Computed values

DFT-r2SCAN gives GdOsRhSi2 in I-4m2 a gadolinium 5d density of states at the Fermi energy per eV per gadolinium atom of 0.46, a gadolinium 4f density of states at the Fermi energy per eV per gadolinium atom of 0.038, an osmium 5d density of states at the Fermi energy per eV per osmium atom of 0.35, a rhodium 4d density of states at the Fermi energy per eV per rhodium atom of 0.20 and a silicon 3p density of states at the Fermi energy per eV per silicon atom of 0.13.
DFT-r2SCAN gives NdCo₂Ge₂ in I4/mmm a neodymium 5d density of states at the Fermi energy per eV per neodymium atom of 0.57, a cobalt 3d density of states at the Fermi energy per eV per cobalt atom of 0.75, a germanium 4s density of states at the Fermi energy per eV per germanium atom of 0.027 and a germanium 4p density of states at the Fermi energy per eV per germanium atom of 0.22.
r2SCAN+U gives GaCrSnO6 in P42nm a gallium 4s density of states at the Fermi energy per eV per gallium atom of 0.00, a gallium 4p density of states at the Fermi energy per eV per gallium atom of 0.004, a chromium 3d density of states at the Fermi energy per eV per chromium atom of 0.11, a tin 5s density of states at the Fermi energy per eV per tin atom of 0.00, a tin 5p density of states at the Fermi energy per eV per tin atom of 0.005 and an oxygen 2p density of states at the Fermi energy per eV per oxygen atom of 0.020.
DFT-r2SCAN gives Hf₂Au₂Al in Cmmm a hafnium 5d density of states at the Fermi energy per eV per hafnium atom of 1.01, a gold 5d density of states at the Fermi energy per eV per gold atom of 0.097 and an aluminum 3p density of states at the Fermi energy per eV per aluminum atom of 0.23.
DFT-r2SCAN predicts that Mg₂Pd₃Al₂ in R3̄m has a palladium 4d density of states at the Fermi energy per eV per palladium atom of 0.12 and an aluminum 3p density of states at the Fermi energy per eV per aluminum atom of 0.42.
r2SCAN+U+rVV10 predicts that CuNiI4 in C2 has a copper 3d density of states at the Fermi energy per eV per copper atom of 0.62, a nickel 3d density of states at the Fermi energy per eV per nickel atom of 0.16 and an iodine 5p density of states at the Fermi energy per eV per iodine atom of 0.91.
DFT-r2SCAN gives Sc2MgZn3 in P4/mmm a scandium 3d density of states at the Fermi energy per eV per scandium atom of 1.04 and a zinc 3d density of states at the Fermi energy per eV per zinc atom of 0.012.
r2SCAN+U+rVV10 predicts that Tl2Cu3Br8 in C2/m has a thallium 6s density of states at the Fermi energy per eV per thallium atom of 0.57, a thallium 6p density of states at the Fermi energy per eV per thallium atom of 0.018, a copper 3d density of states at the Fermi energy per eV per copper atom of 0.18 and a bromine 4p density of states at the Fermi energy per eV per bromine atom of 0.31.